First-principles data

quartz (silicon(IV) oxide) [P3_221, No. 154]; non-SCC DFTB (tight binding); unit-cell volume (Z = 3): 110.7 Å³
BiRa2Te [C2/m, No. 12]; r2SCAN+rVV10; unit-cell volume: 736.3 Å³; number of formula units Z: 4; volume per atom: 46.02 Å³
silver sulfobromide [R3, No. 146]; DFT (r2SCAN); unit-cell volume (hexagonal axes, Z = 3): 335.5 Å³
chalcopyrite cadmium silicon diarsenide [I-42d, No. 122]; DFT (r2SCAN); unit-cell volume: 383.2 Å³; number of atoms in the cell: 16
As4BeHgSn2 [I-42m, No. 121]; DFT (PBEsol); unit-cell volume: 395.0 Å³; number of formula units Z: 2; volume per atom: 24.69 Å³
Co2PdNi2 [R-3m]; DFT (PBEsol); unit-cell volume (hexagonal axes, 15 atoms): 171.6 Å³
Cs2Gd2S3Te [P3m1, No. 156]; r2SCAN+rVV10; unit-cell volume: 251.8 Å³; number of formula units Z: 1
Au5In3O4 [C2/m, No. 12]; PBE+D4; unit-cell volume (Z = 2): 472.8 Å³
BIn4P3Sb2 [Cm, No. 8]; PBEsol+D3(BJ); unit-cell volume: 491.5 Å³; number of atoms in the cell: 20
PtS2SnTe2 [P2/m, No. 10]; DFT (PBEsol); unit-cell volume: 144.6 Å³; number of atoms in the cell: 6
SiS2 [I212121]; DFT (r2SCAN); unit-cell volume (24 atoms): 517.4 Å³
Na4FeU3N8 [C2/m]; DFT (r2SCAN); unit-cell volume: 450.9 Å³; number of atoms in the cell: 32